Calculated properties

Q: What does r2SCAN meta-GGA give for Ba2PdAuAl6 (R-3m)?
A: The V/N is 23.2 Å³/atom.

Task: estimate the r2SCAN meta-GGA result for the TiNbSbO6 (010) surface (P-1) (outermost layer O, subsurface O and O, from the bulk band edges).
Answer: surface ionization potential 7.34 eV

Q: What does HSE06 hybrid DFT give for V_O in Ge(SO3)2 (P2_1/c) (Wyckoff 4e, x = 0.28, y = 0.17, z = 0.97)?
A: The (2+/+) double donor level above the valence band is 1.12 eV, the (2+/+) double donor level below the conduction band is 3.95 eV, the (+/0) donor level above the valence band is 2.28 eV, the (+/0) donor level below the conduction band is 2.79 eV, the (0/-) acceptor level above the valence band is 4.04 eV and the (0/-) acceptor level below the conduction band is 1.03 eV.

Task: estimate the r2SCAN meta-GGA result for TbP5O14 (P2_1/c).
Answer: nearest-neighbour bond length d(P–O) 1.46 Å and nearest-neighbour bond length d(Tb–O) 2.32 Å

Task: estimate the PET-OMat-S (machine-learned potential) result for Rh2CoSe6 (C2/m) (remark: without LO-TO splitting).
Answer: ω_max(Γ) 263 cm^-1

Q: What does DFT (PBEsol) give for RbK2CuSe2 (I4/mmm)?
A: The extinction coefficient at 193 nm is 0.850 and the static refractive index n(0) averaged over directions is 1.875.

Task: estimate the r2SCAN+U result for the Cu3Hf2Ta2O12 (100) surface (Pn-3).
Answer: γ_surf 1.27 J m⁻²

Task: estimate the r2SCAN meta-GGA result for SrPdAuSi2 (I-4m2) (+1.2% [110] uniaxial strain).
Answer: V/N 19.2 Å³/atom

Q: What does r2SCAN+SOC give for Sr5Sb3F (I4/mcm) (remark: The undoped crystal's own electrons and holes change the coefficient by 10 μV/K or more up to 10¹⁸ per cm³ at 900 K, and the second set's often at heavier doping and lower temperature too. Those values hang on the gap, and on giving electrons and holes the same relaxation time. r2SCAN usually makes a gap too narrow. HSE06 gives these bands a gap of 0.99 eV)?
A: The thermopower of the undoped material at 600 K assuming DOS-proportional scattering is 471 uV/K and the thermopower of the undoped material at 900 K assuming DOS-proportional scattering is 297 uV/K.

Task: estimate the r2SCAN+rVV10 and r2SCAN result for In3AsSe2S (Pmn2_1).
Answer: mean ε∞ 7.51

Q: What does r2SCAN meta-GGA give for InMo3Te3 (P6_3/m)?
A: The formation energy from the elements is -0.30 eV per atom.

Q: What does r2SCAN+rVV10 give for Li6CaI8 (Fm-3m)?
A: The electric field gradient (EFG) Vzz at lithium nuclei is -0.007 ×10²¹ V/m², the asymmetry parameter of the electric field gradient at Li is 0.88, the abs(CQ) for Li is 0.0067 MHz, the highest-frequency Li NQR line is 0.0037 MHz and the electric field gradient (EFG) Vzz at calcium nuclei is 0.00 ×10²¹ V/m².

Task: estimate the HSE06 hybrid DFT result for the C6H4Cl2CuN2S (100) surface (P2_1/m) (outermost layer 2 Cl, subsurface C4N2H2S, from the bulk band edges).
Answer: surface electron affinity χ 5.23 eV

Task: estimate the MACE-MPA-0+D3(BJ) (machine-learned potential) result for strontium dithionate (R3).
Answer: elastic tensor component C44 3.30 GPa and isotropic Poisson ratio (VRH) 0.340

Q: What does r2SCAN+U give for Fr2NaNpCl6 (Fm-3m)?
A: The electric field gradient (EFG) Vzz at francium nuclei is 0.32 ×10²¹ V/m², the asymmetry parameter of the electric field gradient at Fr is 0.00, the electric field gradient (EFG) Vzz at sodium nuclei is 0.021 ×10²¹ V/m², the asymmetry parameter of the electric field gradient at Na is 0.00, the abs(CQ) for Na is 0.052 MHz and the highest-frequency Na NQR line is 0.026 MHz.

Q: What does r2SCAN meta-GGA give for Bi14Mo5O36 (C2)?
A: The electron m* (∥ b) is 6.2 mₑ, the electron effective mass at 9° from c* is 7.1 mₑ and the effective mass of electrons at an angle of 9° to the crystallographic a axis is 12 mₑ.

Task: estimate the r2SCAN+rVV10 result for C10H8Br2CdCl2N2 (P21/c).
Answer: electric field gradient (EFG) Vzz at bromine nuclei 76.8 ×10²¹ V/m², asymmetry parameter of the electric field gradient at Br 0.07, abs(CQ) for Br 573 MHz, highest-frequency Br NQR line 287 MHz, electric field gradient (EFG) Vzz at chlorine nuclei -6.29 ×10²¹ V/m² and asymmetry parameter of the electric field gradient at Cl 0.18

When Ba5Ta4O15 (P-3m1) is measured, the optical gap is 4.06 eV (undoped).
Q: What does MVS give for Ru_Ta (3-fold site) in hexagonal perovskite Ba5Ta4O15 (site fraction 1/4)?
A: The calculated largest eigenvalue gap in the neighborhood of the Fermi level is 1.463 eV and the calculated energy gap between occupied and unoccupied states is 1.463 eV.

Q: What does r2SCAN meta-GGA give for Sr6Y2Al4O15 (C2)?
A: The C11 is 171 GPa, the C12 is 49.9 GPa, the C13 is 80.7 GPa, the C22 is 169 GPa, the C23 is 63.2 GPa and the C33 is 211 GPa.

Q: What does r2SCAN meta-GGA give for Ba2Mg6Ag3 (P-62m)?
A: The C11 is 46.6 GPa, the C12 is 23.3 GPa, the C13 is 24.4 GPa, the C33 is 44.9 GPa and the C44 is 12.9 GPa.

Task: estimate the r2SCAN+rVV10 result for AgAuGa2Se4 (I-4).
Answer: density-of-states mass of conduction electrons 0.053 mₑ, conduction band effective density of states Nc at 300 K 3.1e+17 cm⁻³, E_CB2 − E_CB1 2.16 eV, mh* 0.40 mₑ, density of states effective mass of holes 0.53 mₑ and 300 K effective density of valence-band states NV 9.8e+18 cm⁻³

Q: What does a dielectric-dependent hybrid+SOC give for KTaxSb1−xO3 (x = 0.5)/SrxPb1−xTiO3 (x = 0.5) on a (001) CaZr0.75Ti0.25O3 substrate?
A: The hole barrier from KTa0.5Sb0.5O3 into Sr0.5Pb0.5TiO3 is -1.49 eV, the calculated Eg(KTa0.5Sb0.5O3) is 5.15 eV and the calculated Eg(Sr0.5Pb0.5TiO3) is 2.69 eV.

Q: What does DFT (PBEsol) give for TiZr3Pd2 (P4mm)?
A: The elastic tensor component C33 is 163.1 GPa, the elastic tensor component C44 is 70.62 GPa, the isotropic Poisson ratio (VRH) is 0.335, the aggregate compressional wave velocity VP is 5.096 km/s, the speed of sound (shear waves, polycrystal) is 2.538 km/s and the Debye temperature from elastic wave velocities is 320.8 K.

Task: estimate the r2SCAN meta-GGA result for In5As2Sb3 (R-3m).
Answer: V/N 26.1 Å³/atom

Task: estimate the r2SCAN+U result for SrLa2CoO6 (Cmcm).
Answer: mass density 5.53 g/cm3 and signed distance to the hull of all other phases (positive above) 42 meV atom⁻¹

Q: What does r2SCAN with HSE06 band edges give for S_Ga in Y3GaS6 (Cmc2_1)?
A: The ZPL energy for hole capture by the -3 charge state is 1.74 eV, the relaxation energy for hole capture in charge state -3 is 0.45 eV, the mean phonon energy Eph for capture of a hole by the -3 charge state is 23 meV, the lower bound on the Huang–Rhys factor S for hole capture in charge state -3 is 19.7, the classical hole capture barrier from the configuration coordinate diagram (initial charge -3) is 0.92 eV and the emission peak energy for radiative hole capture in charge state -3 is 1.29 eV.

Task: estimate the r2SCAN meta-GGA result for zirconium tungstomolybdate (P3m1).
Answer: powder d_eff 0.34 pm/V, largest nonlinear optical coefficient d with fundamental and second harmonic polarised in the same direction 0.65 pm/V and nonlinear optical Miller delta δM 0.016 pm/V

Task: estimate the r2SCAN meta-GGA result for ZrTi12Sn3 (Pmmm).
Answer: DOS at the Fermi level (SOC included) 0.98 per eV per atom

Q: What does r2SCAN+SOC give for holes in the valence band of triclinic CaGe2O5?
A: The Seebeck coefficient α for a doping density of 1e+18/cm³ at 300 K is 715 uV/K, the Seebeck coefficient α for a doping density of 1e+19/cm³ at 300 K is 517 uV/K, the Seebeck coefficient α for a doping density of 1e+20/cm³ at 300 K is 320 uV/K and the Seebeck coefficient α for a doping density of 1e+21/cm³ at 300 K is 137 uV/K.

Task: estimate the r2SCAN meta-GGA result for Sr4Hf3SnO12 (P-1).
Answer: phonon cut-off frequency ν_max 811 cm^-1, average phonon frequency 303 cm^-1, Debye temperature from the mean lattice vibrational frequency 581 K, largest phonon band gap 94 cm^-1, zero-point energy 56.3 meV atom⁻¹ and specific heat capacity at constant volume cV (T = 298 K) 0.340 kJ/(kg K)

Q: What does r2SCAN+U shifted to the HSE06 gap give for CoSeO4·H2O (C2/c)?
A: The RI (long-wavelength limit) is 1.75, the ε∞ is 3.08, the index of refraction at 589 nm is 1.78, the long-wavelength refractive-index anisotropy is 0.072, the birefringence (λ = 589 nm) is 0.076 and the Abbe number is 42.

Task: estimate the AM05 result for MgSc2Ag (Fm-3m).
Answer: DOS near EF (about ±0.2 eV) 1.081 states/eV per atom and avg. Fermi velocity vF 2.729 10⁵ m/s